{"compound": "monoclinic GdO2H2I", "space_group": "P2_1/m, monoclinic", "method": "r2SCAN+rVV10", "nearest neighbours (O–H) [Å]": 0.97, "nearest neighbours (Gd–O) [Å]": 2.35, "nearest neighbours (H–I) [Å]": 2.85}
{"compound": "NaGdMgWO6", "space_group": "P21", "method": "DFT-r2SCAN", "nearest neighbours (W–O) [Å]": 1.82, "nearest neighbours (Mg–O) [Å]": 2.05, "nearest neighbours (Gd–O) [Å]": 2.29, "nearest neighbours (Na–O) [Å]": 2.32}